Crystal	Space group	System	Functional	Adsorption energy of whole N2 in RPBE [eV]
Mo$_{4}$N$_{3}$	Imm2, No. 44	(0 1 1) facet	RPBE	-1.26
CaAl2P2	P63/mmc	(10-10) surface	RPBE	-0.09
CaGdTl2	P4/mmm	(100) surface	RPBE	-0.65
Sc2SnC	P63/mmc	(10-10) surface	RPBE	-0.23